DFT results

compound	space group	method	Reuss bulk modulus at 300 K by a learned potential [GPa]
KTbTl4Pb2	I4/mmm	a learned potential, Reuss's bound at 300 K, on a structure that the potential relaxed and DFT didn't	37.8